Q: What does DFT (r2SCAN) give for the (110) surface of HoCu4Ag (space group F-43m) (ending in half a plane of Cu over HoCu2Ag)?
A: The Δz of surface Cu (positive away from the slab center) is -0.17 Å.